First-principles data

MoInBa₂O₆ (I4/mmm, No. 139) by r2SCAN+U → rms thermal displacement of O atoms parallel to c at 298 K 0.096 Å, square root of the mean-square displacement (MSD) of O along an axis normal to c at 298 K 0.096 Å
Fe2PdPt (Cmmm) by r2SCAN (remark: metallic, and in good metals electrons carry most of the heat) → ratio of bulk to shear moduli (K/G) 2.42, longitudinal elastic wave velocity (v_l) 4.99 km s⁻¹, v_t 2.57 km s⁻¹, mean sound velocity v_m 2.88 km s⁻¹, Debye temperature 358 K, minimum lattice thermal conductivity 0.98 W/(m K)